r²SCAN gives the (111) surface of Cu12Al in Im-3 a surface energy of 1.59 J/m2.
r²SCAN predicts that the (113) surface of WRuOs in Ama2 has a surface energy of 3.12 J/m2.
WC gives a (112̄0)-oriented Hg1 K4 P2 surface in No. 166 (film thickness 14.0 Å) (remark: doubtful: it includes the strain energy of another functional's geometry) a surface energy of 0.38 J/m2.
r²SCAN predicts that the (001) surface of Zn4TeSe2S in I-42m has a surface energy of 0.56 J/m2.
HSE predicts that a (100)-oriented Ce1 O4 Sr2 surface in No. 55 (film thickness 6.1 Å) has a surface energy of 1.15 J/m2.
r²SCAN gives the (211) surface of Fe7Al in Im-3m a surface energy of 2.56 J/m2.
r²SCAN gives a (010)-oriented Hf2 N1 Zr1 surface in No. 65 a surface energy of 2.57 J/m2.
GGA-PBEsol predicts that a (001)-oriented In1 Ir4 Se8 surface in No. 216 (film thickness 10.6 Å) has a surface energy of 0.50 J/m2.